Simulation summary

Q: What does r²SCAN give for ScZn3 (space group Fm-3m)?
A: The unit cell volume (16 atoms) is 250.4 Å³ and the volume per atom is 15.65 Å³.